Q: What does r2SCAN give for Ra(XeF2)5(AsF6)2 [Fmmm]?
A: The energy above the convex hull is 0.0 meV/atom, the cohesive energy of the solid is 2.57 eV/atom, the density ρ is 4.23 g/cm^3 and the formation energy E_f calculated with spin–orbit coupling (SOC) is -1.695 eV/atom.

Task: estimate the r2SCAN with HSE06 band edges result for Ta on Ge's site in GeTa2O6 [Cc] (in the growth that favours it most).
Answer: formation energy (EF = Eg/2) 2.98 eV

Task: estimate the HSE06 + SOC result for mobile electrons in BaS3O9 [P2_1] (remark: The electrons are so heavy that they may hop rather than move in bands, which the calculation assumes).
Answer: Seebeck coefficient (1e+18 cm⁻³ doping, 300 K) -734 uV/K, Seebeck coefficient (1e+19 cm⁻³ doping, 300 K) -535 uV/K, Seebeck coefficient (1e+20 cm⁻³ doping, 300 K) -336 uV/K and Seebeck coefficient (1e+21 cm⁻³ doping, 300 K) -134 uV/K

Q: What does r2SCAN + SOC give for mobile electrons in Ba2BiSbO6 [R-3]?
A: The Seebeck coefficient (1e+18 cm⁻³ doping, 600 K) is -582 uV/K, the Seebeck coefficient (1e+19 cm⁻³ doping, 600 K) is -385 uV/K, the Seebeck coefficient (1e+20 cm⁻³ doping, 600 K) is -202 uV/K and the Seebeck coefficient (1e+21 cm⁻³ doping, 600 K) is -77 uV/K.

Q: What does r2SCAN+rVV10 give for Ba2Sb(100) [I4/mmm]?
A: The surface energy is 0.55 J m-2.

Q: What does r2SCAN and r2SCAN+rVV10 give for LaInSe2 [Amm2] (remark: has imaginary modes)?
A: The electronic part of the relative permittivity (εel) is 15.2, the refr. index is 3.90, the birefringence is 1.135, the sub-bandgap reflectance is 0.351, the αe is 20.7 Å³ per formula unit and the maximum polar-mode LO frequency ωLO is 214 cm-1.

Q: What does r2SCAN+rVV10 give for Ti2Se2S [R-3m]?
A: The imaginary part of the interband dielectric function at 0.5 eV is 46, the imaginary part of the interband dielectric function at 0.75 eV is 17, the imaginary part of the interband dielectric function at 1 eV is 11, the imaginary part of the interband dielectric function at 1.25 eV is 15, the imaginary part of the interband dielectric function at 1.5 eV is 17 and the imaginary part of the interband dielectric function at 2 eV is 11.

Q: What does r2SCAN give for Sr2Cu3Ga5 [Ibam]?
A: The magnetic moment per atom is 0.00 μB per atom.

Q: What does a dielectric-dependent hybrid + SOC give for the β-AlGa0.75In0.25O3/β-Ga1.75Al0.25O3 heterojunction (substrate: β-Ga1.75Al0.25O3(001)) (remark: this method failed a lab check: barrier for holes)?
A: The valence band offset (β-AlGa0.75In0.25O3 relative to β-Ga1.75Al0.25O3) is -0.143 eV.

Q: What does r2SCAN give for Sr3Ca3SnS8 [R-3m] (-3% strain applied along the [11-20] axis)?
A: The atomic volume is 25.9 Å³/atom.

Task: estimate the r2SCAN result for Al3Co on amorphous HfSiO4 (remark: a learned potential made the glass).
Answer: work function of the separated electrode 4.18 eV and ideal work of separation with unrelaxed surfaces 1.02 J m-2

Task: estimate the r2SCAN and r2SCAN+rVV10 result for CuAu-ordered Ga2SbAs.
Answer: static dielectric constant κ 15.9